Calculated properties

rev-vdW-DF2 run on mercury niobium sulfide (HgNbS2) (P6_3/mmc) finished: net magnetic moment = 0.0 μB per atom
r²SCAN+rVV10 run on thallium lead telluride (Tl4PbTe3) (I4cm), spin-paired calculation finished: formation energy = -0.4 eV per atom
r2SCAN meta-GGA run on manganese silicide (Mn13Si3) (P4mm), (001) facet, terminated by 4 Mn over Mn finished: work function = 4.1 eV
r2SCAN meta-GGA run on calcium gallium aluminum germanide (Ca3GaAlGe2) (Imm2) finished: volume = 24 Å³ per atom